* MnSe₂O₅ (Pbcn, orthorhombic): r²SCAN+U mean Bader charge (Mn) 1.62 e, mean Bader charge (Se) 2.09 e, mean Bader charge (O) -1.16 e